DFT results

[optB86b-vdW] TlSe-type TlInSe2: B_0 = 30 GPa